## CuTi4S8 (R-3m)
r²SCAN results
electric field gradient (EFG) Vzz at copper nuclei: -2.64 ×10²¹ V/m²
EFG asymmetry parameter η at the Cu site: 0.00
magnitude of the Cu quadrupole coupling constant: 14.0 MHz
highest Cu NQR frequency: 7.02 MHz